DFT results

Compound, Space group, Functional, Result
Ca5PuS6, C2/m, r2SCAN meta-GGA, energy above the convex hull 43 meV/atom; crystal binding energy relative to isolated atoms 4.99 eV/atom; total density of states (TDOS) at EF 0.39 per eV per atom; bare electronic specific heat coefficient γ 11.0 mJ/(mol K²); density 3.79 g/cm3; SOC-corrected formation energy -2.356 eV/atom
SrRuGa4, #51, r2SCAN meta-GGA, energy above the convex hull 99 meV/atom; crystal binding energy relative to isolated atoms 3.66 eV/atom; total density of states (TDOS) at EF 0.45 per eV per atom; bare electronic specific heat coefficient γ 6.42 mJ/(mol K²); density 6.59 g/cm3
La4Ni3Bi8, #115, r2SCAN+rVV10, energy above the convex hull 18 meV/atom; crystal binding energy relative to isolated atoms 4.16 eV/atom; total density of states (TDOS) at EF 0.62 per eV per atom; bare electronic specific heat coefficient γ 22.1 mJ/(mol K²); density 9.69 g/cm3; SOC-corrected formation energy -0.677 eV/atom
YSe, P-6m2, r2SCAN meta-GGA, energy above the convex hull 40 meV/atom; crystal binding energy relative to isolated atoms 5.29 eV/atom; total density of states (TDOS) at EF 0.25 per eV per atom; bare electronic specific heat coefficient γ 1.18 mJ/(mol K²); density 5.67 g/cm3
ordered BaZn2Sn1.5Ge0.5, #115, r2SCAN meta-GGA, energy above the convex hull 18 meV/atom; crystal binding energy relative to isolated atoms 2.81 eV/atom; total density of states (TDOS) at EF 0.28 per eV per atom; bare electronic specific heat coefficient γ 3.25 mJ/(mol K²); density 6.50 g/cm3; SOC-corrected formation energy -0.444 eV/atom
Zr2CoNi, #2, r2SCAN meta-GGA, energy above the convex hull 103 meV/atom; crystal binding energy relative to isolated atoms 5.47 eV/atom; total density of states (TDOS) at EF 0.70 per eV per atom; bare electronic specific heat coefficient γ 6.56 mJ/(mol K²); density 7.70 g/cm3
LaPt2Cu, #166, r2SCAN meta-GGA, energy above the convex hull 101 meV/atom; crystal binding energy relative to isolated atoms 5.59 eV/atom; total density of states (TDOS) at EF 0.43 per eV per atom; bare electronic specific heat coefficient γ 4.04 mJ/(mol K²); density 12.17 g/cm3; SOC-corrected formation energy -0.764 eV/atom
ScNiBC, P4/nmm, r2SCAN meta-GGA, energy above the convex hull 0.0 meV/atom; crystal binding energy relative to isolated atoms 6.26 eV/atom; total density of states (TDOS) at EF 0.17 per eV per atom; bare electronic specific heat coefficient γ 1.64 mJ/(mol K²); density 4.94 g/cm3
CrMnIr2, #123, r2SCAN meta-GGA, energy above the convex hull 0.0 meV/atom; crystal binding energy relative to isolated atoms 5.61 eV/atom; total density of states (TDOS) at EF 0.76 per eV per atom; bare electronic specific heat coefficient γ 7.12 mJ/(mol K²); density 15.05 g/cm3; SOC-corrected formation energy -0.372 eV/atom
MgIr8, I4/mmm, r2SCAN meta-GGA, energy above the convex hull 98 meV/atom; crystal binding energy relative to isolated atoms 6.56 eV/atom; total density of states (TDOS) at EF 0.81 per eV per atom; bare electronic specific heat coefficient γ 17.10 mJ/(mol K²); density 20.05 g/cm3; SOC-corrected formation energy -0.053 eV/atom
LaPtPO, #129, r2SCAN meta-GGA, energy above the convex hull 73 meV/atom; crystal binding energy relative to isolated atoms 6.06 eV/atom; total density of states (TDOS) at EF 0.32 per eV per atom; bare electronic specific heat coefficient γ 3.00 mJ/(mol K²); density 8.74 g/cm3; SOC-corrected formation energy -2.087 eV/atom
LaNiRhSn2, P4/nmm, r2SCAN meta-GGA, energy above the convex hull 0.0 meV/atom; crystal binding energy relative to isolated atoms 4.82 eV/atom; total density of states (TDOS) at EF 0.47 per eV per atom; bare electronic specific heat coefficient γ 5.55 mJ/(mol K²); density 8.56 g/cm3; SOC-corrected formation energy -0.713 eV/atom
KCe2Te4Se2, #12, r2SCAN+rVV10, energy above the convex hull 52 meV/atom; crystal binding energy relative to isolated atoms 4.16 eV/atom; total density of states (TDOS) at EF 0.79 per eV per atom; bare electronic specific heat coefficient γ 16.74 mJ/(mol K²); density 5.55 g/cm3; SOC-corrected formation energy -1.384 eV/atom
ordered IrIn0.2Al0.8, #123, r2SCAN meta-GGA, energy above the convex hull 3 meV/atom; crystal binding energy relative to isolated atoms 6.11 eV/atom; total density of states (TDOS) at EF 0.24 per eV per atom; bare electronic specific heat coefficient γ 1.16 mJ/(mol K²); density 13.93 g/cm3; SOC-corrected formation energy -0.840 eV/atom
La8CN3, #12, r2SCAN+rVV10, energy above the convex hull 17 meV/atom; crystal binding energy relative to isolated atoms 5.51 eV/atom; total density of states (TDOS) at EF 0.49 per eV per atom; bare electronic specific heat coefficient γ 13.9 mJ/(mol K²); density 6.12 g/cm3
Rb2PdVS4, #70, r2SCAN+rVV10, energy above the convex hull 69 meV/atom; crystal binding energy relative to isolated atoms 4.02 eV/atom; total density of states (TDOS) at EF 0.40 per eV per atom; bare electronic specific heat coefficient γ 7.60 mJ/(mol K²); density 3.62 g/cm3
Ba2Ca2Au3, #12, r2SCAN meta-GGA, energy above the convex hull 79 meV/atom; crystal binding energy relative to isolated atoms 3.32 eV/atom; total density of states (TDOS) at EF 0.58 per eV per atom; bare electronic specific heat coefficient γ 9.52 mJ/(mol K²); density 6.63 g/cm3; SOC-corrected formation energy -0.674 eV/atom
YZr2Al, Cmcm, r2SCAN meta-GGA, energy above the convex hull 99 meV/atom; crystal binding energy relative to isolated atoms 4.98 eV/atom; total density of states (TDOS) at EF 1.07 per eV per atom; bare electronic specific heat coefficient γ 10.08 mJ/(mol K²); density 5.04 g/cm3
CaGaTeO6, #163, r2SCAN meta-GGA, energy above the convex hull 129 meV/atom; crystal binding energy relative to isolated atoms 4.46 eV/atom; total density of states (TDOS) at EF 0.67 per eV per atom; bare electronic specific heat coefficient γ 14.13 mJ/(mol K²); density 4.83 g/cm3; SOC-corrected formation energy -1.760 eV/atom
CaNi9Sn2, #127, r2SCAN meta-GGA, energy above the convex hull 53 meV/atom; crystal binding energy relative to isolated atoms 4.34 eV/atom; total density of states (TDOS) at EF 0.68 per eV per atom; bare electronic specific heat coefficient γ 19.2 mJ/(mol K²); density 8.28 g/cm3; SOC-corrected formation energy -0.130 eV/atom
Sr4PdPt2, #8, r2SCAN meta-GGA, energy above the convex hull 44 meV/atom; crystal binding energy relative to isolated atoms 3.94 eV/atom; total density of states (TDOS) at EF 0.37 per eV per atom; bare electronic specific heat coefficient γ 6.16 mJ/(mol K²); density 6.62 g/cm3; SOC-corrected formation energy -0.666 eV/atom
Co5ZnGa4, P4/mmm, r2SCAN meta-GGA, energy above the convex hull 19 meV/atom; crystal binding energy relative to isolated atoms 3.79 eV/atom; total density of states (TDOS) at EF 0.28 per eV per atom; bare electronic specific heat coefficient γ 6.7 mJ/(mol K²); density 9.07 g/cm3
CrNi6Sb, #123, r2SCAN meta-GGA, energy above the convex hull 36 meV/atom; crystal binding energy relative to isolated atoms 4.27 eV/atom; total density of states (TDOS) at EF 0.84 per eV per atom; bare electronic specific heat coefficient γ 15.84 mJ/(mol K²); density 9.27 g/cm3; SOC-corrected formation energy -0.026 eV/atom
Hf2TiNi2Pd2As4, #6, r2SCAN meta-GGA, energy above the convex hull 13 meV/atom; crystal binding energy relative to isolated atoms 5.02 eV/atom; total density of states (TDOS) at EF 0.12 per eV per atom; bare electronic specific heat coefficient γ 3.0 mJ/(mol K²); density 9.56 g/cm3; SOC-corrected formation energy -0.796 eV/atom